compound; space group; theory; result
Bi2TeO6; Cmce; PBEsol; "unit cell volume (36 atoms) 482.6 Å³; volume per atom 13.40 Å³"
SrSnS2; Cm, no. 8; HSE06; "unit cell volume 214.2 Å³; number of atoms in the cell 8; volume per atom 26.78 Å³"
Mg3Cd3Sb4; P-42m, no. 111; PBEsol; "unit cell volume 294.1 Å³; number of formula units Z 1"
MgSnN2; I-42d; vdW-DF-cx; unit cell volume (Z = 4) 231.0 Å³
Bi3SbO7; P-1; r²SCAN; "unit cell volume (Z = 2) 330.2 Å³; volume per atom 15.01 Å³"
Na2Ag5F8; C2/m, no. 12; r²SCAN; unit cell volume (Z = 2) 440.1 Å³
YLu2Ag3; P4/mmm; r²SCAN; unit cell volume (6 atoms) 136.5 Å³
Ba2AgAuO4; C2/m; MACE-MPA-0 (machine-learned potential); "unit cell volume (Z = 2) 299.0 Å³; volume per atom 18.69 Å³"
scandium(III) telluride (Sc2Te3); C2/m, no. 12; optB86b-vdW; "unit cell volume 1171 Å³; number of formula units Z 8; volume per atom 29.27 Å³"
HfZrAuCu; Cmm2, no. 35; r²SCAN; "unit cell volume 146.8 Å³; number of atoms in the cell 8"
AcSCl; F-43m, no. 216; r2SCAN+rVV10; unit cell volume (12 atoms) 346.8 Å³
Cd2Pb2SSe3; P3m1; r²SCAN; "unit cell volume 259.0 Å³; number of atoms in the cell 8"
MgFePd2; I4/mmm; r²SCAN; unit cell volume (Z = 2) 117.6 Å³
Pb2SiGe3; P3m1, no. 156; HSE06; unit cell volume (6 atoms) 168.1 Å³
KCrSnTe3; P21/m, no. 11; r2SCAN+rVV10; "unit cell volume 387.8 Å³; number of formula units Z 2; volume per atom 32.32 Å³"
CsAg2SbSe4; I222; r2SCAN+rVV10; "unit cell volume (16 atoms) 499.2 Å³; volume per atom 31.20 Å³"
CsMnBr4; P4/mbm; r2SCAN+U+rVV10; "unit cell volume 433.7 Å³; number of formula units Z 2; volume per atom 36.14 Å³"
GeSn8C3; P3m1, no. 156; PET-OMAD-S (machine-learned potential); "unit cell volume 268.2 Å³; number of formula units Z 1"
CrCo7; P4/mmm; MEAM (force field); "unit cell volume 88.60 Å³; number of atoms in the cell 8; volume per atom 11.07 Å³"
CsScCl4; R-3m, no. 166; SevenNet-l3i5 (machine-learned potential); unit cell volume (hexagonal axes, 18 atoms) 555.8 Å³
bismuth tungstate (Bi2WO6); Aea2, no. 41; PBEsol; unit cell volume (36 atoms) 495.4 Å³
Zr5Mo; P4/mmm, no. 123; PBEsol; "unit cell volume 125.2 Å³; number of formula units Z 1"
zinc-blende magnesium telluride; -; r²SCAN; "unit cell volume 270.3 Å³; number of atoms in the cell 8"
Sn2GeSiO8; P-4m2, no. 115; AM05; "unit cell volume 290.8 Å³; number of formula units Z 1"
Sn4SSe7; P3m1, no. 156; optB88-vdW; "unit cell volume 312.1 Å³; number of formula units Z 1"
Pt3Sn5; I4/m; r²SCAN; "unit cell volume 701.4 Å³; number of formula units Z 4"
Au3Pd; Pmmn; PET-MAD-S 1.6 (machine-learned potential); "unit cell volume 137.1 Å³; number of atoms in the cell 8"
BaYGaTe4; Pnma, no. 62; r²SCAN; "unit cell volume 1084 Å³; number of atoms in the cell 28"
NdCu2Ge2; I4/mmm, no. 139; r²SCAN; "unit cell volume 174.4 Å³; number of atoms in the cell 10; volume per atom 17.44 Å³"
SiNi3; Pm-3m, no. 221; PBEsol; "unit cell volume 41.45 Å³; number of formula units Z 1"
Y2Sc2GeBiTe2; P2/m, no. 10; PET-MAD-S 1.6 (machine-learned potential); "unit cell volume 218.6 Å³; number of atoms in the cell 8"
BaPaHfSiN3; Cmcm, no. 63; r2SCAN+rVV10; unit cell volume (Z = 4) 483.3 Å³